Calculated properties

* AuBi₂Se (space group R3̄m): r2SCAN+rVV10 imaginary part of the interband dielectric function at 3 eV 8.9, imaginary part of the interband dielectric function at 5 eV 3.4
* a-Al₃₂.₁Si₁₀.₁O₃₆.₄N₂₁.₄: r2SCAN+rVV10 (remark: a learned potential made the glass; this method failed its lab check; its conductivities tend to be low) κ_AF(600 K) 1.78 W/mK
* Sr₂PdTiO₆ (space group P2₁/c): r2SCAN meta-GGA principal component of the electric field gradient at the strontium site -2.65 ×10²¹ V/m², asymmetry parameter η of the Sr EFG tensor 0.40, size of the Sr NMR quadrupolar coupling C_Q 19.5 MHz, position of the highest-frequency peak in the strontium NQR spectrum 3.21 MHz, principal component of the electric field gradient at the titanium site 0.26 ×10²¹ V/m², asymmetry parameter η of the Ti EFG tensor 0.61
* C₁₀H₈Cl₂CuN₂ (space group C2/c): r2SCAN+rVV10 effective density of states in the valence band at 300 K 1.7e+20 cm^-3, splitting between the top valence band and the next same-spin band 0.00 eV, absolute VBM↑–VBM↓ separation 0.29 eV